DFT results

Cs4Au6S5 [P31m] by r2SCAN+rVV10 and r2SCAN → strongest infrared line 306 cm-1, strongest infrared line's intensity 230 km/mol, total infrared intensity 905 km/mol, highest polar longitudinal frequency 357 cm-1